Calculated properties

We ran r²SCAN on Bi3(TeO6)(BO3) (space group P6_3, no. 173) and found that its electron density-of-states effective mass is 0.61 m0, its effective density of states at the conduction band edge at 300 K is 1.2e+19 cm^-3, its energy separation to the next conduction band is 0.38 eV, its hole effective mass is 1.3 m0, its effective hole mass for density of states calculations is 2.0 m0 and its effective valence band density of states (300 K) is 6.9e+19 cm^-3. When IrAsS (space group Pca2_1, no. 29) is calculated with PET-OMAD-S (machine-learned potential), the wavenumber of the lowest-lying optical phonon at the Brillouin zone centre (negative if imaginary) is 114.7 1/cm, the average κ_L at 300 K is 36.91 W/(m K) and the average κ_L at 300 K (isotopically pure) is 37.34 W/(m K).